| Formula | Symmetry | Functional | Vibrational free energy at 50 K [meV atom⁻¹] | Vibrational free energy at 100 K [meV atom⁻¹] | Vibrational free energy at 200 K [meV atom⁻¹] | Vibrational free energy at 298 K [meV atom⁻¹] | Vibrational free energy at 600 K [meV atom⁻¹] | Vibrational free energy at 1000 K [meV atom⁻¹] |
|---|---|---|---|---|---|---|---|---|
| Ga<sub>2</sub>Al<sub>2</sub>As<sub>2</sub>O<sub>9</sub> | No. 55 | DFT (r2SCAN) | 77 | 76 | 69 | 55 | -21 | -175 |